Computed values

At the vdW-DF-cx level, Zn5S4Te in R3m shows a unit cell volume (hexagonal axes) of 633.1 Å³ and a number of atoms in the cell of 30. According to PET-MAD-S 1.6 (machine-learned potential), WMoSi4 in C2/m has a unit cell volume of 319.4 Å³ and a number of atoms in the cell of 24. At the optB86b-vdW level, KMgAs in P4/nmm shows a unit cell volume of 158.8 Å³ and a number of atoms in the cell of 6. According to PET-OMAD-S (machine-learned potential), Sn4GeC3 in P-43m has a unit cell volume (8 atoms) of 149.7 Å³. According to r2SCAN, BaRhRuO6 in P312 has a cell volume (Z = 1) of 133.4 Å³. At the r2SCAN level, Sm2Ti2O5S2 in I4/mmm shows a cell volume V (Z = 2) of 336.8 Å³. At the r2SCAN level, Mg2SiB6 in P6/mmm shows a unit cell volume of 81.81 Å³ and a number of formula units Z of 1. At the r2SCAN level, In2Ga2NSb3 in P3m1 shows a conventional cell volume of 214.0 Å³ and a number of formula units Z of 1. According to r2SCAN, Cu8AlSi2 in Immm has a volume of the conventional unit cell (Z = 2) of 269.7 Å³. According to HSEsol, AgBe2BS4 in I-42m has a unit-cell volume of 239.2 Å³ and a number of formula units Z of 2. At the r2SCAN+U level, orthoferrite SmFeO3 in Pnma shows a cell volume V of 233.8 Å³ and a number of formula units Z of 4. At the PBE level, AgRuF8 in C2 shows a conventional cell volume (Z = 2) of 338.8 Å³ and a volume per atom of 16.94 Å³.